Computed values

r2SCAN + SOC run on Li2SiF6 [P321], electrons finished: S (900 K, doping 1e+18 cm⁻³) = -586 uV/K, S (900 K, doping 1e+19 cm⁻³) = -389 uV/K, S (900 K, doping 1e+20 cm⁻³) = -200 uV/K
HSE06 run on CaSrSb [No. 139] finished: calculated VBM–CBM gap = 0.6 eV
r2SCAN run on Zn3Co2Hf2 [No. 12] finished: Hf 5d partial density of states at the Fermi level per eV per Hf atom = 0.76, Co 3d partial density of states at the Fermi level per eV per Co atom = 0.57, Zn 3d partial density of states at the Fermi level per eV per Zn atom = 0.013
r2SCAN run on ZrY4 [No. 87] finished: calculated VBM–CBM gap = 0.0 eV
r2SCAN with HSE06 band edges run on Y2O2Te [No. 139], point defect Va_Y, at the allowed chemical potentials that minimize its formation energy (remark: further charges may be stable) finished: formation energy ΔE_f with the Fermi level at the center of the bandgap = 2.22 eV
r2SCAN run on SnIn2Ir2RhY3 [No. 38] finished: calculated band-gap energy (incl. SOC) = 0.00 eV
r2SCAN run on Pb2AgTeO6 [No. 146] finished: total DOS at the Fermi energy calculated with SOC = 0.11 per eV per atom
r2SCAN+rVV10 run on CrBeCs2Se4 [No. 70] finished: calculated VBM–CBM gap = 0.7 eV
r2SCAN run on Al2Au2MgY [No. 164] finished: ε″ (interband, 3 eV) = 12, ε″ (interband, 5 eV) = 7.3
isotropic Eliashberg theory in r2SCAN run on Nb4Ti4C5N3 [No. 166], spin-orbit: if heavy finished: superconducting transition temperature from isotropic Eliashberg theory = 9.6 K
r2SCAN+rVV10 run on Rb2U2VSe6 [C2/m] finished: U spin moment magnitude (with SOC) = 1.97 Bohr magnetons, V spin moment magnitude (with SOC) = 2.38 Bohr magnetons, net spin magnetic moment including spin–orbit interaction = 6.78 μB per formula unit
HSE06 run on BaSr2V2O8 [R-3m], (0001) surface, ending in Sr over 3 O, from the bulk band edges finished: E_vac − E_VBM = 5.8 eV